First-principles data

NpBr3 (space group P63/m) by PBEsol+U -> unit cell volume 234.8 Å³, number of atoms in the cell 8, volume per atom 29.36 Å³
K2MgSn (space group P6_3/mmc) by r2SCAN -> unit cell volume (Z = 2) 291.3 Å³
Pt4Si3Ge (space group R3m) by MS-PBEl -> unit cell volume (hexagonal axes) 359.9 Å³, number of formula units Z 3
TiW2O7 (space group Pc) by r2SCAN+U+rVV10 -> unit cell volume (Z = 4) 466.4 Å³
ordered Sr1.75Ca0.25P (space group R3m) by HISS -> unit cell volume (hexagonal axes) 1520 Å³, number of atoms in the cell 36
Rh2WO7 (space group P-1) by r2SCAN+rVV10 -> unit cell volume 214.2 Å³, number of formula units Z 2
PbGeBr6 (space group P312) by SevenNet-l3i5+D3(BJ) (machine-learned potential) -> unit cell volume 270.0 Å³, number of atoms in the cell 8, volume per atom 33.75 Å³
HfPSe (space group Immm) by HISS -> unit cell volume 224.6 Å³, number of atoms in the cell 12